First-principles data

Tl₂PdF₈ (C2/m, monoclinic) was studied in r²SCAN, where its ΔE_hull equals 30 meV/atom, its cohesive energy (E_coh) equals 3.20 eV per atom, its crystallographic density D_x equals 7.06 g/cm³ and its formation energy E_f calculated with spin–orbit coupling (SOC) equals -1.790 eV per atom.
magnesium indium oxide (Imma, orthorhombic) was studied in r²SCAN, where its ΔE_hull equals 33 meV/atom, its cohesive energy (E_coh) equals 4.69 eV per atom and its crystallographic density D_x equals 6.02 g/cm³.
Within r²SCAN, SbBO₄ (I4₁/amd, tetragonal) is found to have a ΔE_hull of 91 meV/atom, a cohesive energy (E_coh) of 5.14 eV per atom, a crystallographic density D_x of 6.06 g/cm³ and a formation energy E_f calculated with spin–orbit coupling (SOC) of -1.787 eV per atom.
Nb₃TeI₇ (P3m1, trigonal) was studied in r2SCAN+rVV10, where its ΔE_hull equals 0.0 meV/atom, its cohesive energy (E_coh) equals 3.67 eV per atom, its crystallographic density D_x equals 6.07 g/cm³ and its formation energy E_f calculated with spin–orbit coupling (SOC) equals -0.661 eV per atom.
Within r²SCAN, Na2NpF6 (C2) is found to have a ΔE_hull of 6 meV/atom, a cohesive energy (E_coh) of 4.91 eV per atom, a crystallographic density D_x of 5.88 g/cm³ and a formation energy E_f calculated with spin–orbit coupling (SOC) of -3.600 eV per atom.
Na2CuBe2O4 (C2/m) was studied in r²SCAN, where its ΔE_hull equals 33 meV/atom, its cohesive energy (E_coh) equals 4.76 eV per atom and its crystallographic density D_x equals 3.28 g/cm³.
BaNi(SeO₃)₂ (C2/c, monoclinic) was studied in r2SCAN+U, where its ΔE_hull equals 68 meV/atom and its crystallographic density D_x equals 4.65 g/cm³.
Cs₂CdNiF₆ (Fm-3m, cubic) was studied in r2SCAN+U, where its ΔE_hull equals 17 meV/atom and its crystallographic density D_x equals 5.67 g/cm³.
Within r2SCAN+rVV10, AgHI₂ (Pccm, orthorhombic) is found to have a ΔE_hull of 42 meV/atom, a cohesive energy (E_coh) of 2.20 eV per atom, a crystallographic density D_x of 5.03 g/cm³ and a formation energy E_f calculated with spin–orbit coupling (SOC) of -0.081 eV per atom.
Within r²SCAN, strontium trisulfide (P-42₁m, tetragonal) is found to have a ΔE_hull of 40 meV/atom, a cohesive energy (E_coh) of 3.86 eV per atom and a crystallographic density D_x of 3.38 g/cm³.
Within r2SCAN+rVV10, NaBiIn₄S₈ (R3m, rhombohedral) is found to have a ΔE_hull of 51 meV/atom, a cohesive energy (E_coh) of 3.55 eV per atom, a crystallographic density D_x of 4.63 g/cm³ and a formation energy E_f calculated with spin–orbit coupling (SOC) of -0.745 eV per atom.
La3Bi13Ti12O48 (P1) was studied in r²SCAN, where its ΔE_hull equals 0.0 meV/atom, its cohesive energy (E_coh) equals 5.64 eV per atom, its crystallographic density D_x equals 7.61 g/cm³ and its formation energy E_f calculated with spin–orbit coupling (SOC) equals -2.474 eV per atom.
DyPaS₄ (P2/m, monoclinic) was studied in r2SCAN+rVV10 (remark: 4f levels left out), where its ΔE_hull equals 58 meV/atom and its crystallographic density D_x equals 5.43 g/cm³.
Within r²SCAN, Ag₃GeF₇ (Cm, monoclinic) is found to have a ΔE_hull of 26 meV/atom, a cohesive energy (E_coh) of 3.56 eV per atom and a crystallographic density D_x of 5.73 g/cm³.
Tl₈USe₆ (R-3, rhombohedral) was studied in r2SCAN+rVV10, where its ΔE_hull equals 27 meV/atom, its cohesive energy (E_coh) equals 3.39 eV per atom, its crystallographic density D_x equals 8.23 g/cm³ and its formation energy E_f calculated with spin–orbit coupling (SOC) equals -0.596 eV per atom.
barium aluminosilicate (P-3m1, trigonal) was studied in r²SCAN, where its ΔE_hull equals 19 meV/atom, its cohesive energy (E_coh) equals 6.43 eV per atom and its crystallographic density D_x equals 3.23 g/cm³. In experiments on BaAl2Si2O8 (barium feldspar, C2/c), the density is 3.37 g/cm³.
Within r2SCAN+rVV10, Br₃Cl (P-1, triclinic) is found to have a ΔE_hull of 20 meV/atom, a cohesive energy (E_coh) of 1.49 eV per atom and a crystallographic density D_x of 3.58 g/cm³.
C₂₁H₁₄O₅ (P-1, triclinic) was studied in r2SCAN+rVV10, where its ΔE_hull equals 221 meV/atom, its cohesive energy (E_coh) equals 5.43 eV per atom and its crystallographic density D_x equals 1.60 g/cm³.
Within r2SCAN+rVV10, HoSCl (Pmmn, orthorhombic) (remark: 4f levels left out) is found to have a ΔE_hull of 11 meV/atom and a crystallographic density D_x of 4.95 g/cm³.
Within r2SCAN+U, Ca₃ZnCoO₆ (C2/c, monoclinic) is found to have a ΔE_hull of 3 meV/atom and a crystallographic density D_x of 4.53 g/cm³.
BaCaPBr (R3m, rhombohedral) was studied in r2SCAN+rVV10, where its ΔE_hull equals 31 meV/atom, its cohesive energy (E_coh) equals 4.17 eV per atom and its crystallographic density D_x equals 3.79 g/cm³.
Within r²SCAN, KGaCr₂O₈ (C2/m, monoclinic) is found to have a ΔE_hull of 0.0 meV/atom, a cohesive energy (E_coh) of 4.75 eV per atom and a crystallographic density D_x of 3.19 g/cm³.
PZT 50/50 (R3, rhombohedral) was studied in r²SCAN, where its ΔE_hull equals 32 meV/atom, its cohesive energy (E_coh) equals 5.92 eV per atom, its crystallographic density D_x equals 7.93 g/cm³ and its formation energy E_f calculated with spin–orbit coupling (SOC) equals -2.549 eV per atom.
Within r2SCAN+rVV10, Tl₂BeSnSe₄ (I-4, tetragonal) is found to have a ΔE_hull of 59 meV/atom, a cohesive energy (E_coh) of 3.40 eV per atom, a crystallographic density D_x of 6.48 g/cm³ and a formation energy E_f calculated with spin–orbit coupling (SOC) of -0.499 eV per atom.
Rb2KIrBr6 (Fm-3m) was studied in r2SCAN+rVV10, where its ΔE_hull equals 47 meV/atom, its cohesive energy (E_coh) equals 3.22 eV per atom, its crystallographic density D_x equals 4.41 g/cm³ and its formation energy E_f calculated with spin–orbit coupling (SOC) equals -1.309 eV per atom.
C₁₄H₁₁GdN₂O₁₁ (P-1, triclinic) was studied in r2SCAN+rVV10, where its ΔE_hull equals 159 meV/atom, its cohesive energy (E_coh) equals 5.40 eV per atom and its crystallographic density D_x equals 2.39 g/cm³.
Within r2SCAN+rVV10, CsRbS2 (Pnma) is found to have a ΔE_hull of 3 meV/atom, a cohesive energy (E_coh) of 3.07 eV per atom and a crystallographic density D_x of 3.22 g/cm³.
MgNi₂(SeO₃)₂Cl₂ (C2/m, monoclinic) was studied in r2SCAN+U, where its ΔE_hull equals 66 meV/atom and its crystallographic density D_x equals 4.13 g/cm³.
Within r2SCAN+rVV10, Cs₅BrF₄ (C2/m, monoclinic) is found to have a ΔE_hull of 50 meV/atom, a cohesive energy (E_coh) of 3.59 eV per atom and a crystallographic density D_x of 4.53 g/cm³.
Within r2SCAN+rVV10, (NH₄)₂ReCl₆ (Fm-3m, cubic) is found to have a ΔE_hull of 0.0 meV/atom, a cohesive energy (E_coh) of 3.41 eV per atom, a crystallographic density D_x of 3.09 g/cm³ and a formation energy E_f calculated with spin–orbit coupling (SOC) of -0.810 eV per atom. When (NH4)2ReCl6 (Fm-3m) is measured, the formation enthalpy is -1056 kJ/mol, or -0.6438 eV/atom.
CsHF3 (P21/c) was studied in r²SCAN, where its ΔE_hull equals 20 meV/atom, its cohesive energy (E_coh) equals 3.06 eV per atom and its crystallographic density D_x equals 3.33 g/cm³.
KCo₂Se₂ (I4/mmm, tetragonal) was studied in r²SCAN, where its ΔE_hull equals 45 meV/atom, its cohesive energy (E_coh) equals 3.68 eV per atom and its crystallographic density D_x equals 5.01 g/cm³.